Simulation summary

silicon ditelluride in No. 122 was studied in r2SCAN (remark: doubtful: two programs disagree under PBEsol), where its linear CTE α_avg (300 K) equals 9.196 ppm/K and its Grüneisen parameter at 300 K equals 0.425.

Within PBEsol, PdTe2 in Pa-3 (remark: doubtful: the k-mesh, or the interpolation on it, may be too coarse) is found to have a linear CTE α_avg (300 K) of 11.19 ppm/K and a Grüneisen parameter at 300 K of 1.714. Experimentally, PdTe2 (Cd(OH)2 (C6) type, P-3m1) has a linear thermal expansion coefficient of 30 10⁻⁶/K (along c, 293 to 557 K, high-temperature X-ray diffraction).